With r2SCAN+rVV10, we obtain for AlAgP₂S₆ (space group C2) a pressure coefficient of the band gap dE_g/dP of 0.9 meV/GPa, a calculated ∂E_g/∂(ln V) of -0.03 eV, a calculated rate of change of the minimum vertical gap with the natural logarithm of volume of -1.03 eV and an inverse volume compressibility of 27.6 GPa.
With r2SCAN+U, we obtain for FeCu₂F₆ (space group P2₁/c) a pressure coefficient of the band gap dE_g/dP of 21.6 meV/GPa, a calculated ∂E_g/∂(ln V) of -0.97 eV, a calculated rate of change of the minimum vertical gap with the natural logarithm of volume of -0.92 eV, a d ln M/d ln V of 0.01 and an inverse volume compressibility of 45.0 GPa.
With r2SCAN+rVV10, we obtain for C₈H₁₀N₂O₃ (space group Cc) a pressure coefficient of the band gap dE_g/dP of -119 meV/GPa, a calculated ∂E_g/∂(ln V) of 1.32 eV, a calculated rate of change of the minimum vertical gap with the natural logarithm of volume of 1.32 eV and an inverse volume compressibility of 11.1 GPa.
Calculations on orthorhombic SiP (space group Cmc21) with r2SCAN+rVV10 yield a pressure coefficient of the band gap dE_g/dP of -189 meV/GPa, a calculated ∂E_g/∂(ln V) of 4.54 eV and an inverse volume compressibility of 24.1 GPa.
Calculations on Ag₂CeRb₂Se₄ (space group C2/m) with r2SCAN+rVV10 yield a pressure coefficient of the band gap dE_g/dP of 18.0 meV/GPa, a calculated ∂E_g/∂(ln V) of -0.63 eV, a calculated rate of change of the minimum vertical gap with the natural logarithm of volume of -0.64 eV and an inverse volume compressibility of 35.2 GPa.
With r2SCAN, we obtain for VCr₂Se₄ (space group C2/m) a pressure coefficient of the band gap dE_g/dP of -17.7 meV/GPa, a calculated ∂E_g/∂(ln V) of 1.18 eV, a calculated rate of change of the minimum vertical gap with the natural logarithm of volume of 1.16 eV, a d ln M/d ln V of 0.44 and an inverse volume compressibility of 66.7 GPa.
With r2SCAN+rVV10, we obtain for Ti₃PtS₈ (space group R3̄m) a pressure coefficient of the band gap dE_g/dP of -62.8 meV/GPa, a calculated ∂E_g/∂(ln V) of 1.94 eV, a calculated rate of change of the minimum vertical gap with the natural logarithm of volume of 1.94 eV and an inverse volume compressibility of 30.8 GPa.
With r2SCAN, we obtain for AlNiSm₃S₇ (space group P6₃) (remark: 4f levels left out; 4f moments left out) a pressure coefficient of the band gap dE_g/dP of -24.9 meV/GPa, a calculated ∂E_g/∂(ln V) of 1.65 eV, a calculated rate of change of the minimum vertical gap with the natural logarithm of volume of 1.23 eV, a d ln M/d ln V of 0.10 and an inverse volume compressibility of 66.4 GPa.